Computed values

r²SCAN run on Ag2Cl6IrNa (R-3) finished: electric field gradient (EFG) V_zz at chlorine nuclei = 17.2 ×10²¹ V/m², Cl-site field-gradient asymmetry parameter = 0.38, magnitude of the Cl quadrupole coupling constant = 33.9 MHz, max. NQR freq. (Cl) = 17.4 MHz